First-principles data

YMgB4 (yttrium magnesium boride) (Pbam) | r2SCAN | interband ε2 (3 eV): 8.5 | interband ε2 (5 eV): 8.4
La3AgGeTe7 (P63) | r2SCAN with spin–orbit coupling | r2SCAN gap with the coupling: 0.50 eV
La2TeS (P63/mmc) | HSE06 | lowest optical phonon at the zone centre (negative if imaginary): 61.94 cm⁻¹
Mn-Pd compound MnPd3 (Pm-3m), in the MnNi3 lattice | revTPSS | density of states within about 0.2 eV of the Fermi level: 0.926 states/eV per atom | mean Fermi velocity: 3.501 10⁵ m/s | spin polarisation near the Fermi level: 42.42 % | largest spin moment on one atom: 3.199 μB [experiment: unstrained MnPd3 (long-period Cu3Au-type superlattice, I4/mmm): ordered moment 4.1 μB (powder, for Mn, neutron diffraction)]